At the PET-OMat-S (machine-learned potential) level, zinc-blende cadmium selenide shows an energy relative to the wurtzite structure of -0.14 meV/atom.